We ran r2SCAN+SOC on holes in B2 RhAl (Pm-3m) (remark: The undoped crystal's own electrons and holes change the coefficient by 10 μV/K or more up to 10²¹ per cm³ at 300 K, up to 10²¹ at 600 K and up to 10²¹ at 900 K, and the second set's often at heavier doping and lower temperature too. Those values, of which some even have their sign reversed, hang on the overlap, and on giving electrons and holes the same relaxation time. HSE06 gives these bands no gap) and found that its thermopower at 900 K for a doping level of 1e+18 cm⁻³ is -13 μV/K, its thermopower at 900 K for a doping level of 1e+19 cm⁻³ is -13 μV/K, its thermopower at 900 K for a doping level of 1e+20 cm⁻³ is -13 μV/K and its thermopower at 900 K for a doping level of 1e+21 cm⁻³ is -11 μV/K.
When electrons in intermetallic SmAgPb (#186) is calculated with hybrid DFT (HSE06), the thermopower at 900 K for a doping level of 1e+18 cm⁻³ is -28 μV/K, the thermopower at 900 K for a doping level of 1e+19 cm⁻³ is -28 μV/K, the thermopower at 900 K for a doping level of 1e+20 cm⁻³ is -31 μV/K and the thermopower at 900 K for a doping level of 1e+21 cm⁻³ is -38 μV/K.